First-principles data

formula; space group; method; volume of the unit cell (Z = 2) [Å³]
Ta2Cr2AlC3; P6_3/mmc; PBEsol; 179.8